[r²SCAN] intermetallic WCr2 [Fd-3m]: unit cell volume = 309.4 Å³, number of atoms in the cell = 24
[PBE] niobium nitride NbN [I41md]: conventional cell volume = 87.00 Å³, number of formula units Z = 4, volume per atom = 10.87 Å³
[BEEF-vdW] W4Ru [I4/mmm]: volume of the unit cell (10 atoms) = 158.7 Å³, volume per atom = 15.87 Å³
[PBEsol] Cu4GeSnTe6 [Cm]: unit cell volume (24 atoms) = 650.8 Å³
[HSE06] intermetallic Mo3Rh5 [Amm2]: unit cell volume (Z = 2) = 223.8 Å³
[r²SCAN] alpha-Br3CsPb: conventional cell volume = 209.2 Å³, number of atoms in the cell = 5, volume per atom = 41.84 Å³
[MACE-MPA-0 (machine-learned potential)] cadmium zinc indium oxide CdZn2In2O6 [R3m]: unit cell volume (hexagonal axes, Z = 3) = 463.2 Å³, volume per atom = 14.04 Å³
[r²SCAN+rVV10] Hf2CO2 [R-3m]: unit cell volume (hexagonal axes, 15 atoms) = 198.0 Å³, volume per atom = 13.20 Å³
[r²SCAN+rVV10] sodium scandium bismuth telluride NaSc3Bi2Te2 [R-3m]: conventional cell volume (hexagonal axes, 24 atoms) = 664.3 Å³
[r²SCAN] intermetallic Mn2AlZn [P4/mmm]: volume of the conventional unit cell = 54.41 Å³, number of formula units Z = 1
[PET-MAD-S 1.6 (machine-learned potential)] pyrochlore Ge2Lu2O7: cell volume = 940.5 Å³, number of atoms in the cell = 88
[r²SCAN] Cu3SbSe4 [I-42m]: conventional cell volume (Z = 2) = 362.2 Å³
[r²SCAN+rVV10] C5HB2N2 [R-3m]: cell volume V (hexagonal axes) = 424.2 Å³, number of formula units Z = 6
[PBEsol] strontium gold zirconium oxide Sr16AuZr7O32 [P-1]: unit cell volume (Z = 1) = 845.0 Å³
[r²SCAN+rVV10] potassium silver antimonide K2AgSb [Cmcm]: cell volume (16 atoms) = 533.3 Å³, volume per atom = 33.33 Å³
[r²SCAN] strontium rhodium phosphide Sr2Rh2P [C2/c]: conventional cell volume = 440.4 Å³, number of formula units Z = 4